Simulation summary

[r2SCAN] Cu2PuO2(PO4)2 [C2/m, #12]: distance to the convex hull = 0.0 meV atom⁻¹, cohesive energy per atom = 5.17 eV atom⁻¹, volumetric mass density = 5.02 g/cm³, E_form (SOC) = -2.109 eV atom⁻¹
[r²SCAN+rVV10] film of Ni(111) on MoSi2(001): interfacial separation = 1.76 Å
[r²SCAN, averaged at 300 K, over all directions] Sr2Ac3N3H4 [I4/mmm, #139]: average hole effective mass = 0.79 m₀
[r2SCAN] YIn(AsO4)2 [I-4m2, #119], 600 K: phonon thermal conductivity along the a axis = 2.7 W/m·K, b-axis lattice thermal conductivity = 2.7 W/m·K, κph ∥ c = 3.5 W/m·K
[HSE06] M-type LuTaO4 [C2/c]: calculated direct gap Eg^dir = 5.90 eV, calculated electronic band gap Eg with SOC included = 5.74 eV
[PET-MAD-S 1.6 (machine-learned potential)] MgSn2P2 [Cmc2_1, #36]: lowest zone-centre optic mode frequency (negative when imaginary) = 46.43 cm-1
[PBEsol] Ta2CuPdAl2 [C2/m]: lowest zone-centre optic mode frequency (negative when imaginary) = 87.73 cm-1
[r²SCAN+D3] magnesium metasilicate ilmenite: heat of formation = -3.02 eV atom⁻¹; vs measured: formation enthalpy -1509 kJ/mol (akimotoite, 298 K)
[r2SCAN] NaLiCa2F6 [R3, #146]: hole eff. mass (ab plane) = 36 m₀, hole mass parallel to the c-axis = 14 m₀
[r²SCAN+rVV10] AuScTe3 [R-3m, #166]: volume = 29.2 Å³/atom
[r2SCAN] Rh2SnSb [P2_1/m, #11]: modulus of rigidity (G) = 67.1 GPa, tensile modulus = 174 GPa, Poisson's coefficient ν = 0.30, volumetric mass density = 9.99 g/cm³, inverse volume compressibility = 141 GPa, elastic anisotropy index Aᵁ = 0.60
[r²SCAN+rVV10] Ta5Ge3(110) on AlSb(110) (remark: this method failed a lab check: work of separation): ideal work of separation = 2.35 J m-2
[r²SCAN+rVV10] BiAl2Te4 [I4/m]: calculated direct gap Eg^dir = 1.00 eV, calculated electronic band gap Eg with SOC included = 0.51 eV
[the study of doping limits (r²SCAN+rVV10, against HSE06's band edges)] CsRbMg2P2 [P4/nmm, #129]: EF − EV at the p-type doping limit = -0.35 eV, upper limit of the Fermi level under n-type doping, measured down from the CBM = -0.34 eV, larger of the doping-limit offsets EC − E_lim(n) and E_lim(p) − EV = -0.34 eV
[r2SCAN] Zr2Pd3Cd [P4mm]: bulk modulus = 141 GPa
[r²SCAN+rVV10] CaMo6Te8 [R-3]: unscreened Drude ħω_p = 1.10 eV, unscreened plasma energy (minimum over polarisation directions) = 0.79 eV, lowest plasmon excitation energy = 19.22 eV, solar absorptance of an opaque sample = 60 %, visible light transmittance of a 10 nm film = 29 %, width of the hyperbolic frequency range = 0.00 eV